Computed values

r2SCAN+rVV10 predicts that Tl2Hg3S4 (C2/c, No. 15) has a Pugh ratio (K/G) of 1.96, a longitudinal wave velocity of 2.38 km/s, a shear-wave speed cs of 1.31 km/s, an average sound speed v_avg of 1.46 km/s, a T_Debye of 148 K and an amorphous limit of the lattice thermal conductivity of 0.32 W/(m·K).